| compound | space group | theory | result |
|---|---|---|---|
| RbTl4Br5 | P3m1 | DFT (r2SCAN) | unit cell volume 405.5 Å³; number of formula units Z 1; volume per atom 40.55 Å³ |
| zinc-blende strontium oxide | F-43m, #216 | r2SCAN+rVV10 | conventional cell volume (8 atoms) 172.4 Å³ |